Crystal & Space group & Theory & Bulk modulus B [GPa] \\
\hline
BaMg4In8 intermetallic & I4/mmm & r²SCAN & 41 \\